AuBS2 (P21), with the lattice vectors of AgBS2 | SCAN0 | computed bandgap energy 2.34 eV
B2H6Ra (R3m) | r2SCAN+rVV10 shifted to the HSE06 gap | photon energy hν at the 1 per micron onset of direct absorption 5.22 eV | computed absorption edge offset above E_g 0.41 eV | photon energy hν at the 10 per micron onset of direct absorption 5.83 eV | direct optical absorption coefficient α at λ = 589 nm 0.00 per μm | ideal solar cell efficiency η (thickness L = 0.5 μm, direct absorption) 0.0 %
Ba6As2PTe (P21/c) | r2SCAN+rVV10 | bandgap calculated with spin–orbit coupling (SOC) 0.00 eV
GeNiO4Zn (P4122) | r2SCAN+U | hole effective mass m_h* in the (001) plane 12 m₀ | hole effective mass along c 2.9 m₀